Calculated properties

Calculations on MoPtRhTa [Pmmm] with PET-OMAD-S (machine-learned potential) yield a VRH shear modulus G of 144.9 GPa, a polycrystalline Young's modulus (Hill) of 372.4 GPa, a Poisson's ratio νH in the Hill approximation of 0.285, a longitudinal acoustic velocity (polycrystalline average) of 5.508 km/s, a vt (polycrystal) of 3.021 km/s and an elastic Debye temperature θD of 406.3 K.

Calculations on AgAuPSbSr2 [Cm] with DFT (PBEsol) yield a VRH shear modulus G of 32.37 GPa, a polycrystalline Young's modulus (Hill) of 81.84 GPa, a maximum zone-centre vibrational frequency of the computational cell of 238.6 cm^-1, a ΔH_mix relative to Sr2Ag2PSb (P-6m2) and Sr2Au2PSb (P-6m2) of 2.181 meV atom⁻¹, a Poisson's ratio νH in the Hill approximation of 0.264 and a longitudinal acoustic velocity (polycrystalline average) of 3.801 km/s.